First-principles data

Within DFT-r2SCAN, L12 YAl<sub>3</sub>(210) is found to have a surface formation energy of 1.17 J/m2.
Within HSE06+SOC, conduction electrons in defect chalcopyrite ZnIn<sub>2</sub>Te<sub>4</sub> is found to have a thermopower S with 1e+18 carriers/cm³ at 900 K of -572 μV/K, a thermopower S with 1e+19 carriers/cm³ at 900 K of -382 μV/K, a thermopower S with 1e+20 carriers/cm³ at 900 K of -227 μV/K and a thermopower S with 1e+21 carriers/cm³ at 900 K of -111 μV/K.
Within DFT-r2SCAN, the copper molybdenum oxide Cu<sub>4</sub>Mo<sub>5</sub>O<sub>17</sub> (#2) is found to have a static dielectric constant ε<sub>0</sub> of 17.2.
the magnesium cobalt tin oxide MgCoSnO<sub>4</sub> (#74) was studied in r2SCAN+U, where its a-axis hole mass m<sub>h</sub>,a equals 1.2 m_0 and its hole mass along the b-axis equals 2.5 m_0.
Within DFT-r2SCAN, FeRu2Al3 (Cmmm) is found to have a ρ<sub>calc</sub> of 7.12 g/cc, an energy above the convex hull of competing phases of 34 meV per atom, an E<sub>coh</sub> per atom of 5.28 eV per atom and a DOS at the Fermi level of 0.30 per eV per atom.
Within TASK, MgCdSSe (#156) (P = 1.5 GPa) is found to have a reciprocal of the direction-averaged inverse hole effective mass of 0.617 m_0.
H in an interstitial position in BaP<sub>4</sub>Te<sub>2</sub> (#62) (at the chemical potential limit most favorable to the defect) was studied in r2SCAN+rVV10 with HSE06 band edges (remark: further charges may be stable), where its defect formation energy at the valence band maximum (q = +1) equals 0.53 eV, its defect formation energy at the valence band maximum (q = 0) equals 1.52 eV and its defect formation energy at the valence band maximum (q = -1) equals 2.47 eV.
Within DFT-HSE06, a (100) film of Mg2LaZn2 (about 9 Å thick (on the ordered crystal's own axes), with Ce for the outermost La) is found to have a net magnetic moment μ of 0.17 Bohr magnetons per atom.
Within DFT-r2SCAN, the strontium gallium silicide SrGaSi (#187) is found to have a Drude plasma frequency of 4.1 eV, a v<sub>F</sub>,rms of 0.69 ×10⁶ m/s, a spin-summed density of states at the Fermi energy of 0.33 per eV per atom, a dimensionless electron–phonon coupling (EPC) strength λ of 3.78, a transport EPC parameter of 3.42 and a phonon energy at which the cumulative transport electron-phonon coupling reaches half its total of 2.1 meV.
Within r2SCAN+D4, Rb<sub>4</sub>KNaBi<sub>2</sub> intermetallic (#187) (remark: doubtful: the smearing may have much effect on the result) is found to have a computed electronic band gap of 0.26 eV.
L12 Ni<sub>3</sub>Ga(110) (top layer a half layer of NiGa, then 2 Ni) was studied in DFT-r2SCAN, where its half the trace of the surface stress tensor (tensile positive) equals 1.7 N/m.
Within r2SCAN+rVV10, 65.9SiO<sub>2</sub>-22B<sub>2</sub>O<sub>3</sub>-12.2ZnO glass (mol%) (remark: a learned potential made the glass; the cells have voids) is found to have an electronic dielectric constant of 2.27 and a zero-frequency dielectric constant of 4.52.
VZnCd<sub>2</sub>Pb<sub>3</sub> intermetallic (#12) was studied in SevenNet-l3i5 (machine-learned potential) (remark: not the ground state; without LO-TO splitting), where its ω<sub>max</sub>(Γ) equals 131 cm^-1.
Within r2SCAN+U, CoCO3 (R-3c) (at 300 K) is found to have a wavenumber below which modes carry 50% of the heat in a polycrystal with 100 nm grains of 127 cm^-1 and a wavenumber below which modes carry 90% of the heat in a polycrystal with 100 nm grains of 249 cm^-1.
Within DFT-r2SCAN, Ca<sub>2</sub>MgPd intermetallic (#123) is found to have a density of states at the Fermi level of 0.69 per eV per atom.
Ba<sub>2</sub>In<sub>2</sub>Sn intermetallic (#12) was studied in DFT-r2SCAN, where its d<sub>NN</sub>(In–In) equals 2.79 Å, its nearest-neighbour bond length d(In–Sn) equals 2.88 Å, its nearest-neighbour bond length d(Ba–Sn) equals 3.56 Å and its nearest-neighbour bond length d(Ba–In) equals 3.61 Å.